{"compound": "BiV₀.₂₅As₀.₇₅O₄", "space_group": "I4₁/a", "system": "substitutionally disordered alloy", "method": "r2SCAN", "ΔH_mix [meV atom⁻¹]": -1.0, "mixing enthalpy interaction parameter [eV per shared site]": -0.031, "theoretical density [g cm⁻³]": 7.47, "V/V_Vegard − 1 [%]": 0.0}
{"compound": "Hf(S₀.₈₇₂O₀.₁₂₈)₂", "space_group": "P3̄m1", "system": "substitutionally disordered alloy", "method": "r²SCAN+rVV10", "ΔH_mix [meV atom⁻¹]": 13.7, "mixing enthalpy interaction parameter [eV per shared site]": 0.184, "theoretical density [g cm⁻³]": 6.06, "V/V_Vegard − 1 [%]": 3.1}